Compound  Method  Remark  Log10 of the doping limit per cm³
BP, doped with 10^18.4 cm⁻³ Be, grown at 1100 °C with anion share 1  Ours   (r2SCAN)  in holes, at the solubility limit  18.01
WS2 containing 10^20.7 Ta atoms/cm³, grown at 1100 °C and anion richness 0.6 (0 = anion-poor, 1 = anion-rich)  HSE06 defect energies with mass action  in holes, at the solubility limit  20.75